{"formula": "Ca3N2", "sg": "R-3c", "xc": "r²SCAN", "CBM effective mass [m_0]": 0.31}
{"formula": "monoclinic AgCNS", "xc": "r²SCAN", "CBM effective mass [m_0]": 0.69}